## bismuth chloride (space group P2$_{1}$/c, #14)
r2SCAN+D4 results
conventional cell volume: 420.8 Å³
number of formula units Z: 4

## Pd$_{3}$SnO$_{5}$ (space group C2/c, #15)
r2SCAN+rVV10 results
cell volume (Z = 4): 447.5 Å³